According to r2SCAN+rVV10, C11H15NO5 [No. 2] has a volume per atom of 8.6 Å^3/atom.